First-principles data

Al₃B₅Sb₈ (P3m1) was studied in r²SCAN+D3(BJ), where its unit cell volume (16 atoms) equals 336.4 Å³ and its volume per atom equals 21.02 Å³.